Crystal, Theory, Remark, Result
InP/In0.625Al0.375As0.75P0.25 on InP(001), HSE06+SOC, -, band offset CBM(In0.625Al0.375As0.75P0.25) − CBM(InP) 0.159 eV; band offset VBM(InP) − VBM(In0.625Al0.375As0.75P0.25) -0.174 eV; calculated energy gap of InP 1.384 eV; calculated energy gap of In0.625Al0.375As0.75P0.25 1.369 eV
Ge/Al0.25Ga0.75As on Ge(110), HSE06+SOC, this method failed a lab check: barrier for electrons, band offset CBM(Al0.25Ga0.75As) − CBM(Ge) 0.172 eV
In0.3125Ga0.6875As0.125Sb0.875/InAlSb (In fraction 0.25) heterojunction grown on GaSb(001), HSE06+SOC, -, band offset CBM(In0.25Al0.75Sb) − CBM(In0.3125Ga0.6875As0.125Sb0.875) 0.697 eV; band offset VBM(In0.3125Ga0.6875As0.125Sb0.875) − VBM(In0.25Al0.75Sb) 0.232 eV; calculated energy gap of In0.3125Ga0.6875As0.125Sb0.875 0.333 eV; calculated energy gap of In0.25Al0.75Sb 1.26 eV
CaSnO3/CaHf0.75Ge0.25O3 heterojunction grown on CaHf0.75Ge0.25O3(001), a dielectric-dependent hybrid+SOC, this method failed a lab check: barrier for electrons, band offset CBM(CaHf0.75Ge0.25O3) − CBM(CaSnO3) 1.828 eV